DFT results

Ag1 Ga1 S2 Se2 Zn2 in No. 8 | phonons at Γ and the response to a field (r2SCAN+rVV10) | static permittivity entered in the AMSET transport calculation: 9.8 | ħω_po: 29 meV
ordered MgTe<sub>0.75</sub>Se<sub>0.25</sub> in No. 25, temperature: 600, bands: hse06, carriers: holes, doping: 19 | phonons at Γ and the response to a field (r2SCAN+rVV10) | static permittivity entered in the AMSET transport calculation: 7.2 | ħω_po: 37 meV